{"formula": "orthorhombic GaNi₂LiO₄", "sg": "#65", "xc": "r2SCAN+U", "magnetic moment [μB/atom]": 0.00}